r²SCAN gives YCo2Ge2 [P4/nmm] a calculated bandgap of 0.00 eV.
r²SCAN predicts that CaRuO4 [P-1] (at 300 K) has a wavenumber below which modes carry 50% of the heat in a polycrystal with 100 nm grains of 77 1/cm and a wavenumber below which modes carry 90% of the heat in a polycrystal with 100 nm grains of 244 1/cm.
r²SCAN gives Sc₂RhZn [P4/mmm] an elastic modulus c11 of 154 GPa, an elastic modulus c12 of 88.3 GPa, an elastic modulus c13 of 87.1 GPa, an elastic modulus c33 of 135 GPa, an elastic modulus c44 of 60.6 GPa and an elastic modulus c66 of 60.5 GPa.
HSE06 gives ordered Sn₀.₅Ge₀.₅Se₀.₅S₀.₅ [Pmc2₁] a calculated minimum direct band gap of 1.21 eV.
r²SCAN predicts that SrPd₂SnBi [P4/nmm] has an energy width ΔE of the hyperbolic window of 0.00 eV and a mean imaginary part of the interband dielectric function from 800 to 2500 nm of 28.
r²SCAN predicts that HfRuCoAl [F-43m] has a bulk modulus B of 205 GPa.
r2SCAN shifted to the HSE06 gap gives TlBa₂LaO₅ [Cmc2₁] a calculated optical absorption onset relative to E_g of 0.28 eV, a direct absorption onset at α = 10 μm⁻¹ of 3.30 eV, an α_direct at λ = 589 nm of 0.00 per μm and a photovoltaic efficiency limit of a 0.5 μm film from direct optical transitions of 10.8 %.
r²SCAN predicts that Fe₄NiPt₂Ga [I4/mmm] has a total magnetic moment per atom of 1.59 Bohr magnetons per atom.